Calculated properties

Q: What does r2SCAN give for LuB6 (lutetium hexaboride) (space group Pm-3m)?
A: The volume of the conventional unit cell is 67.27 Å³ and the number of formula units Z is 1.

Task: estimate the r2SCAN+rVV10 result for Hg5SCl4 (space group P-1).
Answer: cell volume (Z = 2) 527.6 Å³

Task: estimate the LDA result for Pb3S3SeSn (space group R3m).
Answer: conventional cell volume (hexagonal axes, 24 atoms) 594.1 Å³

Q: What does PET-OMat-S (machine-learned potential) give for N6Nb5Ta (space group R32)?
A: The unit cell volume (hexagonal axes, Z = 3) is 399.0 Å³.

Task: estimate the r2SCAN result for Ge4HfPd4Zr3 (space group Pm).
Answer: unit-cell volume 204.5 Å³, number of formula units Z 1 and volume per atom 17.04 Å³

Task: estimate the PBEsol+U result for AgAlCdMnO4 (space group I-4).
Answer: cell volume V 217.9 Å³, number of formula units Z 2 and volume per atom 13.62 Å³

Q: What does r2SCAN give for CdPb3Se4 (space group C2/m)?
A: The unit cell volume is 444.8 Å³ and the number of formula units Z is 2.

Task: estimate the PET-MAD-S 1.6 (machine-learned potential) result for Mo3N (space group P-6m2).
Answer: unit cell volume 51.79 Å³ and number of formula units Z 1

Q: What does HSE06 give for CaWO4 (space group I41/amd)?
A: The conventional cell volume (Z = 4) is 364.7 Å³.

Task: estimate the r2SCAN result for BaCCsFO3 (space group P-6m2).
Answer: volume of the conventional unit cell (7 atoms) 138.7 Å³

Task: estimate the revPBE+D3 result for gamma-titanium aluminide (space group P4/mmm).
Answer: volume of the unit cell 30.40 Å³, number of atoms in the cell 2 and volume per atom 15.20 Å³

Q: What does r2SCAN give for Cd2Ga2La2Zn (space group Cm)?
A: The volume of the conventional unit cell (14 atoms) is 330.7 Å³.

Q: What does PBE give for LaYAl2O6 (space group R32)?
A: The conventional cell volume (hexagonal axes) is 325.5 Å³ and the number of atoms in the cell is 30.

Q: What does r2SCAN+rVV10 give for Ba2S3 (space group C2/m)?
A: The cell volume V is 295.9 Å³, the number of formula units Z is 2 and the volume per atom is 29.59 Å³.

Task: estimate the SOGGA result for In2NTi6 (space group P-3m1).
Answer: cell volume V 141.5 Å³, number of formula units Z 1 and volume per atom 15.72 Å³

Task: estimate the mBEEF result for CaAu3Si (space group I4mm).
Answer: unit-cell volume (Z = 2) 198.9 Å³